Computed values

triclinic C$_{9}$H$_{13}$N$_{5}$O$_{6}$ (space group P$\bar{1}$); r²SCAN+rVV10; electron band mass 5.90 m0
C12H9NOS2 (space group P21/c), at 1 GPa; HSE06+D3(BJ); electron band mass 3.45 m0